Calculated properties

Cu4Y2As5 [No. 139] was studied in r2SCAN+rVV10, where its unit cell volume (22 atoms) equals 386.1 Å³.

PbHgCu2SeTe3 [No. 8] was studied in r2SCAN meta-GGA, where its unit-cell volume equals 475.1 Å³ and its number of formula units Z equals 2.